DFT results

Q: What does HSE12 give for Hf2S (dihafnium sulfide) in P6_3/mmc, no. 194?
A: The volume of the conventional unit cell is 116.2 Å³ and the number of formula units Z is 2.

Q: What does r²SCAN give for O48Pb16PtTi3Zr12 in P1, no. 1?
A: The unit cell volume (80 atoms) is 1132 Å³ and the volume per atom is 14.15 Å³.